DFT results

| crystal | method | remark | specific electrical resistance at 300 K (Kubo-Greenwood) [μΩ-cm] |
|---|---|---|---|
| glassy Ta0.38Ni0.26W0.14B0.22 | r2SCAN | a learned potential made the glass | 179 |